Computed values

FeRh5Ga4 in P4/mmm, tetragonal was studied in r²SCAN, where its electronic density of states at the Fermi level N(EF) equals 0.31 per eV per atom.
P-3m1 HfSe2(0001) on P-4m2 AlGaAs2(112) [zincblende (110)] was studied in r²SCAN+rVV10, where its ideal work of separation equals 0.23 J/m2, its shortest interfacial contact distance equals 3.55 Å and its interface dipole (ID) equals 0.05 eV.
Within r²SCAN, Na3Sb3O6(AsO4)2 in P21/c, monoclinic is found to have a minimum As–O interatomic distance of 1.64 Å, a minimum Sb–O interatomic distance of 1.94 Å and a minimum Na–O interatomic distance of 2.30 Å.
Within r²SCAN+rVV10, rubidium iodide (100) (Fm-3m)/zinc tungstate (110) (P2/c) is found to have an ideal work of separation of 0.406 J/m2, a shortest interfacial contact distance of 2.64 Å and an interface dipole (ID) of -2.08 eV.